Simulation summary

| crystal | space group | theory | result |
|---|---|---|---|
| CaLa3Se4 | Cmmm | SevenNet-0 (machine-learned potential) | volume of the conventional unit cell 446.8 Å³; number of formula units Z 2 |
| GeO2 | I4_1/amd | CHGNet 0.3.0 (machine-learned potential) | volume of the unit cell 131.2 Å³; number of formula units Z 4 |
| Al2TeSe | R3m | PBE+D3 | cell volume V (hexagonal axes) 340.7 Å³; number of formula units Z 3 |
| Hf2Nb2CN3 | Pmmm | PBEsol | unit-cell volume (8 atoms) 89.04 Å³ |
| La6RuPt | P2_1/m | r2SCAN | cell volume (Z = 2) 509.4 Å³ |
| Ir4HgGa3 | P4/mmm | r2SCAN | volume of the unit cell 118.5 Å³; number of atoms in the cell 8 |
| Mo2Al3 | P4/m | AM05 | volume of the unit cell (Z = 2) 149.4 Å³; volume per atom 14.94 Å³ |
| RbCdGeP2 | P-1 | r2SCAN+rVV10 | volume of the conventional unit cell 511.6 Å³; number of formula units Z 4; volume per atom 25.58 Å³ |
| LiTlPo | R-3m | r2SCAN+rVV10 | volume of the unit cell (hexagonal axes) 577.4 Å³; number of formula units Z 6 |
| Ti3Mo2N5 | R-3m | r2SCAN | unit cell volume (hexagonal axes, Z = 3) 290.4 Å³ |
| Y2Mg4Cd2Te | I4/mmm | r2SCAN | unit-cell volume 435.4 Å³; number of formula units Z 2 |
| La3YO6 | Ia-3 | HSE06 | unit cell volume 1391 Å³; number of atoms in the cell 80; volume per atom 17.39 Å³ |
| Zn3BeSe4 | P-43m | r2SCAN+rVV10 | volume of the conventional unit cell (8 atoms) 168.0 Å³ |
| MgCr2O7 | I41 | PBE | cell volume 1464 Å³; number of atoms in the cell 40; volume per atom 36.60 Å³ |
| Y2ScAl6 | P6/mmm | TM | conventional cell volume 176.9 Å³; number of atoms in the cell 9 |
| Ba4CoCuAg2N2 | I4/mmm | r2SCAN | unit cell volume (20 atoms) 485.9 Å³ |
| TaPdCuIn | F-43m | MS-PBEl | conventional cell volume (Z = 4) 256.1 Å³ |
| C22H25Br2NO2S2Ge | P-1 | HSE06+D3(BJ) | cell volume 1224 Å³; number of atoms in the cell 110; volume per atom 11.13 Å³ |
| La2AlCd | Cmmm | r2SCAN+D4+SOC | volume of the unit cell (8 atoms) 229.3 Å³ |
| Ba3N | Cmme | r2SCAN+D3(BJ) | volume of the conventional unit cell 659.3 Å³; number of formula units Z 4; volume per atom 41.21 Å³ |
| MgHfZn | P4/nmm | r2SCAN | conventional cell volume (Z = 2) 114.9 Å³; volume per atom 19.14 Å³ |
| AgGaGeSe4 | I-4 | PBEsol | unit-cell volume (Z = 2) 342.0 Å³; volume per atom 24.43 Å³ |
| Ba2La3Se6 | C2/m | r2SCAN+rVV10 | unit cell volume 749.1 Å³; number of formula units Z 2 |
| Zr2AlC MAX phase | - | PBEsol | unit cell volume 136.2 Å³; number of formula units Z 2 |
| ScInZnSe3 | Cmcm | r2SCANh | conventional cell volume 597.8 Å³; number of formula units Z 4; volume per atom 24.91 Å³ |
| CsCaBi | P6_3/mmc | r2SCAN | volume of the conventional unit cell 293.4 Å³; number of atoms in the cell 6 |
| zinc-blende GaP | F-43m | LDA | cell volume (Z = 4) 160.5 Å³ |
| In3Ga3As5P | Cm | PBEsol | cell volume V (24 atoms) 599.6 Å³ |
| Ti2Ag | Cmmm | PBEsol | unit-cell volume 197.4 Å³; number of atoms in the cell 12 |
| Y7C2Bi3 | Cmmm | r2SCAN+rVV10 | cell volume V (24 atoms) 591.1 Å³; volume per atom 24.63 Å³ |
| Li2HgTe2 | I-42d | r2SCAN+rVV10 | cell volume (Z = 4) 568.4 Å³ |
| YOS | Cmce | r2SCAN | volume of the unit cell (Z = 8) 398.2 Å³ |